| Crystal | Symmetry | System | Functional | Remark | Result |
|---|---|---|---|---|---|
| trigonal ScTi₃Sn₂N₂ | P3m1 | - | r2SCAN | - | Vzz at the Sc nucleus 1.38 ×10²¹ V/m²; EFG asymmetry (Sc) 0.00; magnitude of the Sc quadrupole coupling constant 7.32 MHz; highest Sc NQR frequency 1.57 MHz |
| orthorhombic YCo₁₀Al₂ | Immm | double counting: fixed, bands: r2scan, kelvin: 600 | r2SCAN+DMFT at 600 K with a fixed double counting | - | magnetic-ion contribution to the states at the poorer edge of the DMFT gap (0 if there is no gap or a wide band sets it) 0.00 %; mean persistent Co moment (DMFT) 0.48 μB |
| Ni13Ir3 | Amm2 | - | r2SCAN | - | B0 234 GPa |
| C | Fd-3m | Sn on C's site next to interstitial C | r2SCAN | Sn_C–C_i(-1) may not be converged | binding energy (Sn_C⁰ + Cᵢ¹⁻ ⇌ (Sn_C-Cᵢ)¹⁻, positive = bound) 3.18 eV |
| monoclinic ordered SnSSe₀.₅Te₀.₅ | P2₁/m | - | PBEsol | - | calculated density 5.423 g/cm³; mean nearest-neighbour (NN) spacing 2.660 Å; lattice parameter a 6.248 Å; unit-cell edge length b 3.780 Å; c 13.18 Å; β (conventional cell) 91.44 degrees |
| rhombohedral Nb₂W₃Mo₂ | R3̄m | - | r2SCAN | - | B0 265 GPa |
| monoclinic Pd₂IrTe₄ | C2/m | 193Ir Mössbauer spectrum | r2SCAN | - | isomeric shift of iridium referred to Ir metal -1.15 mm/s |
| orthorhombic CeRhSe₃ | Pnma | - | r2SCAN | - | electron DOS mass mde 2.8 m_0; CB effective density of states at 300 K 1.2e+20 cm^-3; energy of the next same-spin conduction band above the lowest conduction band 0.00 eV; hole mass 0.75 m_0; hole density-of-states effective mass 0.82 m_0; Nv at 300 K 1.8e+19 cm^-3 |